formula; symmetry; functional; mean imaginary dielectric constant ε₂ due to interband transitions at wavelengths of 800 to 2500 nm
TaPtSi; P-62m; r2SCAN; 29
orthorhombic Sc3CuN; Imma; r2SCAN; 16
orthorhombic Ti2Pd6Cu; Fmmm; r2SCAN; 42
rhombohedral Au4GeP10; R3m; r2SCAN; 7.1
orthorhombic Rb4Au3Cd; Pmm2; r2SCAN; 3.5
tetragonal RuIrZn; I4mm; r2SCAN; 50
hexagonal La3RhIn3Pb2; P-62m; r2SCAN; 25
Au3Cd; I4/mmm; r2SCAN; 39
trigonal Ga7Al2; P-31m; r2SCAN; 101
hexagonal CaInGa; P63mc; r2SCAN; 12
HfNi2B4; Immm; r2SCAN; 29
Fe2P-type Pd2Ge; -; r2SCAN; 20
Sc2CuAs; P21/m; r2SCAN; 18
orthorhombic ScPtGa2; Cmcm; r2SCAN; 26
tetragonal Y2Pd3ZnSn4; P-4m2; r2SCAN; 27
trigonal Fe2Ga3; P-3m1; r2SCAN; 26
VB; Pnma; r2SCAN; 42
monoclinic Pd5Ge; C2/m; r2SCAN; 39
ScHf3Ir2; Pmc21; r2SCAN; 24
tetragonal EuYRh2B2N2; P4mm; r2SCAN; 18
trigonal YAgGa2Al2; P-3m1; r2SCAN; 46
tetragonal TiPt14Cu; P4/mmm; r2SCAN; 76
tetragonal TiTaGe2Sb2; P4mm; r2SCAN; 17
tetragonal Y2RuSn; P4/mmm; r2SCAN; 29
tetragonal CaCo2SiB; I4mm; r2SCAN; 20
tetragonal Y2ScPt7P3; I-4m2; r2SCAN; 23
HfZrCo2; P4/mmm; r2SCAN; 17
WRhPd; Cmcm; r2SCAN; 41
ZrTi2; Cmcm; r2SCAN; 49
AuZnAl; F-43m; r2SCAN; 25
FePt2; Cmcm; r2SCAN; 45
SrCaCuGe2Si; Fmmm; r2SCAN; 13